Computed values

Compound, Symmetry, Case, Theory, Remark, Result, lab value
V₅GaAl₂, I4/mmm, -, DFT (r2SCAN), -, V_zz at the Ga nucleus -0.96 ×10²¹ V/m²; asymmetry parameter η of the Ga EFG tensor 0.00; magnitude of C_Q(Ga) 3.99 MHz; highest Ga NQR frequency 1.99 MHz; V_zz at the Al nucleus -1.98 ×10²¹ V/m²; asymmetry parameter η of the Al EFG tensor 0.00, -
K₂ZrSi₃O₉, P6₃/m, substitutional vanadium impurity at the zirconium site, hybrid DFT (HSE06), -, transition level ε(+/0) measured from the VBM 1.77 eV; transition level ε(+/0) measured down from the CBM 4.91 eV; transition level ε(0/−) measured from the VBM 3.43 eV; transition level ε(0/−) measured down from the CBM 3.25 eV; transition level ε(−/2−) measured from the VBM 6.09 eV; transition level ε(−/2−) measured down from the CBM 0.59 eV, -
Sc2MgPd, P4/mmm, -, DFT (r2SCAN), -, Bader volume averaged over Sc sites 13.9 Å^3; Bader volume averaged over Mg sites 22.2 Å^3; Bader volume averaged over Pd sites 31.9 Å^3, -
Sr₂HfGeO₆(1 0 0) surface, P4/mmm, "top layer Sr₂O₂, then HfGeO₄, from the bulk band edges", hybrid DFT (HSE06), -, valence band maximum below the vacuum level 5.03 eV, -
CrAl4, I4/m, "(001) surface, 10.3 Å film", r2SCAN+SOC, doubtful: it includes the strain energy of another functional's geometry, surface energy per unit area 1.44 J/m², -
Zn(OH)2, P212121, -, HSE06+D3, -, "HSE06 maximum zone-center phonon frequency without the non-analytical term correction 3420 1/cm; relative contribution of the most intense peak to the total infrared intensity at the HSE06 level 28 %; band strength A of the most intense infrared absorption with the HSE06 hybrid functional 1223 km/mol per formula unit; ΣI_IR/V (all modes, HSE06) 85.75 km/mol per Å³; position of the strongest IR peak (HSE06) 3346 1/cm", -
TiPt₆Cu₃, P2₁/m, -, DFT (r2SCAN), -, Drude plasma energy ħΩ_p 3.28 eV; square root of the mean-square Fermi velocity 3.34 ×10⁵ m/s; ρ_0 × λ 16.9 ×10⁻¹⁶ Ω m²; smallest intraband plasma frequency 3.02 eV; max. plasma freq. 3.63 eV; resistivity × MFP along the best axis 14.1 ×10⁻¹⁶ Ω m², -
MgPTe₃, C2/m, 600 K, r2SCAN+rVV10, -, median mean free path of heat carriers 19 nm; median phonon group velocity (heat-carrying modes) 1.9 km/s; median lifetime of the phonons responsible for heat conduction 8.8 ps, -
Na₈Si₇O₁₈, R3̄m, -, DFT (r2SCAN), has imaginary modes; without LO-TO splitting, highest phonon wavenumber at q = 0 (without LO–TO splitting) 1122 1/cm, -
CuHgNiF6, P42nm, -, r2SCAN+U, -, heat of formation -1.89 eV per atom, -
Sc₂AsP, P6₃/mmc, -, DFT (r2SCAN), "metallic, and in good metals electrons carry most of the heat", bulk modulus divided by modulus of rigidity 1.48; longitudinal wave velocity 6.72 km/s; transverse sound velocity 4.01 km/s; average sound speed v_avg 4.44 km/s; Debye temperature 487 K; minimum lattice thermal conductivity 1.1 W/m-K, -
Ba₂NH (barium hydride nitride), R3̄m, barium vacancy, r2SCAN with HSE06 band edges, -, transition level ε(4+/0) measured from the VBM 0.64 eV; transition level ε(4+/0) measured down from the CBM 1.34 eV; transition level ε(0/2−) measured from the VBM 1.62 eV; transition level ε(0/2−) measured down from the CBM 0.36 eV, -
zircon-type scandium orthovanadate, I4₁/amd, "substitutional germanium impurity at the oxygen site, 1 out of 24", DFT (PBEsol), "doubtful: the moment doesn't fit the electron count, so bands are partly filled on this k-mesh", total magnetic moment per cell 1.787 Bohr magnetons; largest local magnetic moment (spin contribution) 0.711 Bohr magnetons, -
CsTlVS₃, P1̄, -, hybrid DFT (HSE06), -, calculated band gap 1.90 eV, -
Be₃SiS₅, C222₁, -, r2SCAN+rVV10, -, volume 16.2 A^3/atom, -
Sr₂ScSbO₆, R3̄, -, DFT (r2SCAN), -, ε(0) 21.3, Sr2ScSbO6 (tetragonal): static permittivity = 12.5 (at 1 MHz)
Ca₂TiNbO₆, P2₁/m, -, hybrid DFT (HSE06), -, largest absolute integrated magnetization in any Ti atomic sphere 0.65 Bohr magnetons, -
HgZn₅S₄Te₂, R3, "neutral sulfur vacancy (site 2 of 2), 24 atoms per supercell, pure elements as reference", DFT (LDA), doubtful: it includes the strain energy of another functional's geometry, energy of formation 3.14 eV, -
Cs₄RbK₃Cl₈, R3̄m, -, r2SCAN+rVV10, -, Bader volume averaged over Cs sites 39.1 Å^3; Bader volume averaged over Rb sites 28.2 Å^3; Bader volume averaged over K sites 22.3 Å^3; Bader volume averaged over Cl sites 39.6 Å^3, -
Nb3Mo5, Im-3m, -, PET-OMAD-S (machine-learned potential), -, heat of formation -0.09 eV per atom, -
MoMn₂AlB₄, Pmmm, -, MACE-MPA-0 (machine-learned potential), without LO-TO splitting, highest phonon wavenumber at q = 0 (without LO–TO splitting) 829 1/cm, -
tetragonal TiIr, -, "ε_[001] = -0.8%, uniaxial", DFT (r2SCAN), -, density of electronic states g(E) within roughly 0.2 eV on either side of the Fermi level 0.886 states/eV per atom; average Fermi velocity 4.446 10⁵ m/s; uniaxial normal stress (compression negative) -1.780 GPa, -
Sr₂Nb₅O₉(0 0 1) surface, P4/mmm, -, RPBE, -, DFT (RPBE) adsorption energy for C* 2.92 eV, -
CuAs₃O₈, C2/m, -, DFT (r2SCAN), -, effective hole mass 19° away from the [101̄] direction 3.8 m0; m_h* (∥ b) 5.4 m0; effective hole mass 16° away from the [101] direction 12 m0, -
BaAl₂SiS₆, P1, -, DFT (r2SCAN), -, C45 3.9 GPa; C46 1.1 GPa; C56 4.6 GPa, -
CaPd₂Cu₃, P6/mmm, -, DFT (r2SCAN), -, magnitude of C_Q(Pd) 72.4 MHz; highest Pd NQR frequency 21.7 MHz; V_zz at the Cu nucleus 4.69 ×10²¹ V/m²; asymmetry parameter η of the Cu EFG tensor 0.33; magnitude of C_Q(Cu) 24.9 MHz; highest Cu NQR frequency 12.7 MHz, -
Mo₂RuNi, P4/mmm, -, DFT (PBEsol), without LO-TO splitting, highest phonon wavenumber at q = 0 (without LO–TO splitting) 240 1/cm, -
C₂₄H₂₂FeN₄O₂, P1̄, -, r2SCAN+rVV10, -, V_zz at the Fe nucleus 11.6 ×10²¹ V/m²; asymmetry parameter η of the Fe EFG tensor 0.15; V_zz at the O nucleus -14.9 ×10²¹ V/m²; asymmetry parameter η of the O EFG tensor 0.26; magnitude of C_Q(O) 9.22 MHz; highest O NQR frequency 2.73 MHz, -
YSn3, Cmcm, -, DFT (r2SCAN), -, occupation n_4d per Y atom 2.2; centre of gravity of the occupied Y 4d states with respect to the Fermi energy -2.21 eV; occupation n_5s per Sn atom 1.4; centre of gravity of the occupied Sn 5s states with respect to the Fermi energy -7.21 eV; occupation n_5p per Sn atom 2.6; centre of gravity of the occupied Sn 5p states with respect to the Fermi energy -2.74 eV, -
MgZnTe₂, P4̄m2, -, r2SCAN+rVV10 and r2SCAN, -, Frohlich constant for electrons 0.402; polaron binding energy for electrons 12 meV; effective mass of the electron polaron 0.17 m0; Fröhlich electron-phonon coupling parameter for holes 0.810; polaronic binding energy of a hole 24 meV; effective LO phonon energy ħω_LO 29 meV, -
Pb3P4O13, P-1, at 300 K, DFT (r2SCAN), -, frequency below which phonons contribute 50% of κ_L 30 1/cm; frequency below which phonons contribute 90% of κ_L 415 1/cm, -
K₂WBr₄F₂, C2/m, -, r2SCAN+U+rVV10, -, Néel point 5.1 K; T_MF 13 K; paramagnetic Curie temperature θ_p -13 K; energy width of the spin-wave spectrum 3.4 meV; spin-wave velocity along the fastest direction 3.2 km/s, -